| Crystal | Symmetry | Method | Remark | Result |
|---|---|---|---|---|
| CuTaF₆ | R3̄ | r2SCAN+rVV10 | - | total spin moment 0.00 μB/formula unit |
| NaCo₄O₅ | Pm | r2SCAN+U | - | total spin moment 0.00 μB per formula unit |
| KNiFeF₆ | F4̄3m | r2SCAN+U | - | magnetic moment 3.00 μB per formula unit |
| Ru₄AlSi₃ | I4/mmm | r²SCAN | - | net magnetic moment 0.00 μB/formula unit |
| CsLa3SnTe3 | P21/m | r²SCAN | - | magnetic moment 0.00 μB per formula unit |
| EuBiThO₅ | P4/nmm | r2SCAN+rVV10 | the magnetic order is undecided | magnetic moment 5.98 μB per formula unit |
| CeRhIn₅ | P4/mmm | PW91 | other calculations of this phase find no net moment | magnetic moment 0.68 μB per formula unit |
| ErNiO₂ | R3̄m | PBEsol | not the ground state | total magnetic moment 1.99 μB/formula unit |
| BaPtSb | I41md | r²SCAN | - | magnetic moment 0.00 μB per formula unit |
| VNb₂CN₂ | P3̄m1 | PBE | another spin order may be lower | total spin moment per formula unit 0.62 μB |
| Gd₂CrO₆ | I4̄2m | r²SCAN | other calculations of this phase find no net moment | net magnetic moment 14.00 μB/formula unit |
| YCu | Cmcm | r²SCAN | - | magnetic moment 0.00 μB per formula unit |
| Cu2MnSiSe4 | I-42m | optB86b-vdW | other calculations of this phase find no net moment | magnetic moment per formula unit 5.00 μB |
| Ba₁₃LaAcSn₁₃O₄₂ | P1 | B3LYP | - | net magnetic moment 0.00 μB/formula unit |
| LiFeC₂O₆ | R32 | PBE | another spin order may be lower | total magnetic moment 5.0 μB per formula unit |
| MgNb₃Co₈ | P3m1 | r²SCAN | - | total magnetic moment 13.53 μB/formula unit |
| Eu₃S₄ | I4̄3d | BLYP | - | net magnetic moment per formula unit 19.00 μB |
| Ba₂CaPbF₈ | I4/mmm | r²SCAN | - | total magnetic moment 0.00 μB per formula unit |
| Mn₂Cu₃Al | P6₃/mmc | r²SCAN | - | net magnetic moment 0.00 μB per formula unit |
| VCuSi | P6̄2m | r²SCAN | - | net moment 1.8 μB per formula unit |
| double perovskite Sr₂CdTeO₆ | - | r²SCAN | - | magnetic moment per formula unit 0.00 μB |
| Y₁₂Fe₂Ru₃Pb | Immm | r²SCAN | - | total spin moment 3.61 μB per formula unit |
| TiRuO4 | P4/mmm | r²SCAN | - | total spin moment 0.00 μB per formula unit |
| Pa2CuAu3 | Pmm2 | r²SCAN | the magnetic order is undecided | total spin moment 2.55 μB/formula unit |
| Sc₆MnZnN₂ | R32 | PBEsol+SOC | another spin order may be lower | magnetic moment per formula unit 3.50 μB |
| Ca₂UH₈ | Immm | r²SCAN | - | net magnetic moment per formula unit 0.00 μB |
| CaFeOS | P2₁ | PBEsol+SOC | - | magnetic moment 0.00 μB/formula unit |
| KAuI₂ | P2₁/c | r2SCAN+rVV10 | - | magnetic moment 0.00 μB/formula unit |
| Na₂LiFe₆F₁₈ | P321 | r²SCAN | another spin order may be lower | net magnetic moment 2.00 μB/formula unit |
| SrPtF₆ | R3̄ | r2SCAN0 | - | total magnetic moment per formula unit 0.00 μB |
| beta-Lu₂Si₂O₇ | - | PBEsol | - | total spin moment 0.00 μB per formula unit |
| PdPt₂I₆ | Pnnm | r2SCAN+rVV10 | - | magnetic moment per formula unit 0.00 μB |